{"compound": "BaCa7N4Br4", "space_group": "R3m", "method": "r2SCAN", "bulk modulus B0 [GPa]": 56}
{"compound": "Ti2InC MAX phase", "method": "vdW-DF2", "bulk modulus B0 [GPa]": 109, "measured": "bulk modulus 148 GPa (MAX phase)"}
{"compound": "CsRbIn2I4", "space_group": "C2", "method": "PET-OMat-S (machine-learned potential)", "bulk modulus B0 [GPa]": 7}
{"compound": "Mn3TiSe6", "space_group": "R3", "method": "r2SCAN", "bulk modulus B0 [GPa]": 69}